* VSnS<sub>4</sub> [P-3m1]: GGA-PBE (remark: another spin order may be lower) net moment 1.01 μB/formula unit
* Ni<sub>3</sub>CoO<sub>4</sub> [Pm-3m]: r2SCAN+U+rVV10 magnetic moment 0.00 μB per formula unit
* BaFe<sub>2</sub>ZrO<sub>6</sub> [P4/mmm]: PW91 (remark: another spin order may be lower) net magnetic moment 5.15 μB per formula unit
* IrPt3Si2 [P-62m]: r²SCAN magnetic moment per formula unit 0.00 μB
* Fe<sub>3</sub>Cd [Pm-3n]: r²SCAN (remark: another spin order may be lower) net magnetic moment 8.30 μB per formula unit
* Co<sub>2</sub>Pt<sub>2</sub>SiGe [Pm]: vdW-DF-cx (remark: another spin order may be lower) magnetic moment 1.03 μB per formula unit
* Ag<sub>6</sub>ScF<sub>12</sub> [R-3]: r²SCAN magnetic moment 3.00 μB per formula unit
* EuFCl [P4/nmm]: GGA-PBEsol magnetic moment 7.00 μB/formula unit
* Sr<sub>3</sub>NiN<sub>2</sub>O [P4/mmm]: LDA (remark: not the ground state) magnetic moment per formula unit 1.54 μB
* UGeO<sub>4</sub> [I4<sub>1</sub>/a]: PBEsol+SOC (remark: other calculations of this phase find no net moment) total spin moment per formula unit 1.65 μB
* Ba<sub>4</sub>Nb<sub>6</sub>O<sub>19</sub> [I23]: HSE total magnetic moment per formula unit 0.00 μB
* Li<sub>3</sub>NdSb<sub>2</sub> [P-3m1]: r2SCAN+rVV10 (remark: 4f moments left out) total magnetization per formula unit 0.00 Bohr magnetons